DFT results

1. BaCu2SnSe4 (space group Ama2), electrons: HSE06 + SOC peak thermoelectric power factor per relaxation time at 300 K 7.1 ×10¹⁰ W/(m K² s), peak thermoelectric power factor per relaxation time at 600 K 17 ×10¹⁰ W/(m K² s), peak thermoelectric power factor per relaxation time at 900 K 23 ×10¹⁰ W/(m K² s)
2. Ba₂Pd₆BP (space group No. 166): r2SCAN C11 129 GPa, C12 81.5 GPa, C13 95.5 GPa, C33 124 GPa, C44 27.9 GPa, C14 -6.2 GPa
3. BaMgAu₂Sn (space group No. 119): r2SCAN mean net atomic charge of Ba from Bader analysis 1.32 e, mean net atomic charge of Mg from Bader analysis 1.49 e, mean net atomic charge of Au from Bader analysis -1.41 e, mean net atomic charge of Sn from Bader analysis 0.00 e
4. MgMnB₂O₅ (space group No. 2): HSE06 electronic dielectric constant 2.89, refractive index n 1.70, refractive index anisotropy (Δn) 0.086, sub-gap reflectivity R 0.067, electronic dipole polarizability 8.26 Å³ per formula unit
5. BaNi₂In (space group No. 51): r2SCAN color coordinate L* 78, a* coordinate in CIELAB color space 0.00, b* value 1, CIELAB chroma C* 1
6. WMoTiC₃ (space group No. 174): HSE06 electronic DOS in a window of about ±0.2 eV centered on the Fermi energy 0.541 states/eV per atom
7. Y₄Ru₂Pt (space group No. 166): r2SCAN color coordinate L* 79, a* coordinate in CIELAB color space 2, b* value 10, CIELAB chroma C* 10
8. Na₄CuAuP₂ (space group No. 12): r2SCAN electron mass 7° off the c-axis 0.099 m_0, electron effective mass at 7° from the normal to the bc plane 0.81 m_0, electron effective mass along b 0.86 m_0